Simulation summary

Task: estimate the r²SCAN result for PbSi2Ge (Cm).
Answer: max. Γ phonon freq. (computed cell) 449.6 1/cm and ΔH_mix relative to PbSi3 (C2/m) and PbGe3 (C2/m) 8.662 meV atom⁻¹

Q: What does r²SCAN give for Li3BrICl (#9)?
A: The max. Γ phonon freq. (computed cell) is 365.5 1/cm and the ΔH_mix relative to Li3BrI2 (Imm2) and Li3BrCl2 (Imm2) is 8.543 meV atom⁻¹.

Q: What does PBEsol give for ordered In0.75Al0.25As (#25)?
A: The max. Γ phonon freq. (computed cell) is 339.2 1/cm.

Q: What does LDA give for InIBr2 (#8)?
A: The max. Γ phonon freq. (computed cell) is 195.8 1/cm.

Task: estimate the r²SCAN result for La4AuAl (#123) (remark: doubtful: the cells may differ in a second way, such as a distortion that only some of them made, so their differences needn't come from the stated change).
Answer: max. Γ phonon freq. (computed cell) 206.4 1/cm

Q: What does PET-OMat-S (machine-learned potential) give for L12 Pt3Fe?
A: The max. Γ phonon freq. (computed cell) is 205.7 1/cm.

Task: estimate the HSE06 result for In2Ga3AlP2As4 (P1).
Answer: max. Γ phonon freq. (computed cell) 396.9 1/cm and ΔH_mix relative to Ga5AlP2As4 (R3) and In5AlP2As4 (R3) 12.12 meV atom⁻¹